Simulation summary

[r²SCAN+D3(BJ)-ATM] KH3Cu2P2O8F2 (#12), neutral vacancy on the H sublattice (V_H) (2-fold site), relative to the pure elements, supercell of 36 atoms: formation energy = 2.4 eV